DFT results

[r²SCAN with HSE06 band edges] cubic lanthanum sesquioxide, substitutional N impurity at the O site (N(O)): (2+/3+) thermodynamic transition level above the valence band edge = 1.03 eV, (2+/3+) thermodynamic transition level below the conduction band edge = 3.90 eV, (−/0) thermodynamic transition level above the valence band edge = 2.19 eV, (−/0) thermodynamic transition level below the conduction band edge = 2.73 eV
[r2SCAN meta-GGA] Ag4InGa2 (space group Cmmm): average volume of silver atoms by Bader partitioning = 18.7 Å³, average volume of indium atoms by Bader partitioning = 21.6 Å³, average volume of gallium atoms by Bader partitioning = 17.2 Å³